We ran DFT (r2SCAN) on Ta4LaCa3C2N6 (R-3m) and found that its magnetic moment is 0.00 μB/formula unit.
When NiY2F8 (C2/m) is calculated with HSE03 (remark: other calculations of this phase find no net moment), the net magnetic moment is 2.00 μB per formula unit.
When RuPdF6 (R-3) is calculated with DFT (PBEsol), the magnetic moment is 0.00 μB/formula unit.
When AlCo5 (C2/m) is calculated with DFT (r2SCAN), the total spin moment is 8.92 μB per formula unit.
When SrBi4O8 (P-1) is calculated with DFT (r2SCAN), the magnetic moment is 0.00 μB/formula unit.
We ran r2SCAN+rVV10 on AlCo2FeC (P4/mmm) (remark: other calculations of this phase find no net moment) and found that its total spin moment per formula unit is 3.93 μB.
We ran r2SCAN+rVV10 on CrCsS2 (Immm) and found that its magnetic moment per formula unit is 0.00 μB.
When Sm2O(O2)2 (P4/mbm) is calculated with DFT (r2SCAN) (remark: 4f moments left out), the net magnetic moment is 0.00 μB/formula unit.
When AlLuF6 (Imma) is calculated with DFT (r2SCAN), the total spin moment is 0.00 μB/formula unit.
When Ta6Ba5O18 (P4/mmm) is calculated with DFT (r2SCAN), the magnetic moment is 0.00 μB per formula unit.
When Ti2Ca5N6 (C2/m) is calculated with DFT (r2SCAN), the total spin moment is 0.00 μB per formula unit.
When GeTiTe3 (R-3) is calculated with rVV10, the magnetic moment is 0.21 μB per formula unit.
When CoRa3O5 (I4/mcm) is calculated with r2SCAN+U, the net magnetic moment is 0.00 μB/formula unit.
We ran DFT (r2SCAN) on Ba2PdWO6 (I4/m) and found that its total magnetic moment per formula unit is 0.00 Bohr magnetons.
We ran DFT (PBE) on BeRhCa (Pnma) and found that its net moment is 0.00 μB/formula unit.
When PdHf3N (Cmcm) is calculated with r2SCAN+rVV10, the net moment is 0.00 μB/formula unit.
We ran r2SCAN+rVV10 on Ce3PbCs3Te8 (R-3m) and found that its net magnetic moment is 1.00 μB/formula unit.
When La2TiVO6 (P4/mmm) is calculated with DFT (r2SCAN) (remark: another spin order may be lower), the magnetic moment is 2.16 μB/formula unit.
We ran DFT (r2SCAN) on NiPtFe (I4mm) (remark: another spin order may be lower) and found that its total spin moment is 4.14 μB/formula unit.
We ran DFT (r2SCAN) on cubic cuprous selenide (Fm-3m) and found that its net magnetisation is 0.00 μB per formula unit.
When FeCr3Ti2 (R-3m) is calculated with DFT (r2SCAN), the net moment per formula unit is 1.97 μB.
We ran DFT (r2SCAN) on AlGa4Ni8Mn2Si (R-3m) and found that its total magnetic moment per formula unit is 0.00 Bohr magnetons.
When LaCa2N2 (P-3m1) is calculated with DFT (r2SCAN), the total spin moment is 0.00 μB/formula unit.
We ran r2SCAN+D4 on ThOTe (P4/nmm) and found that its total spin moment is 0.00 μB/formula unit.
When cesium manganese iodide (P6_3/mmc) is calculated with DFT-LDA, the magnetic moment per formula unit is 0.00 μB.
When NiYPO (P4/nmm) is calculated with DFT (r2SCAN), the net magnetisation is 0.00 μB per formula unit.
We ran DFT (r2SCAN) on La2Pd3Au4 (Fmmm) and found that its total magnetic moment is 0.00 μB/formula unit.
When GaNi2Fe (P4/mmm) is calculated with hybrid DFT (HSE06), the magnetic moment is 3.97 μB per formula unit.
We ran r2SCAN+SOC on manganese disulfide (P-3m1) (remark: other calculations of this phase find no net moment) and found that its total magnetic moment per formula unit is 3.00 μB.
We ran DFT (r2SCAN) on CuEuSeF (P4/nmm) and found that its total spin moment is 7.0 μB/formula unit.
We ran r2SCAN+rVV10 on Pb2TlBrCl6 (P2_1/c) and found that its net magnetisation is 0.00 μB per formula unit.
We ran r2SCAN+rVV10 on CsIOCl2 (Pba2) and found that its magnetic moment per formula unit is 0.00 μB.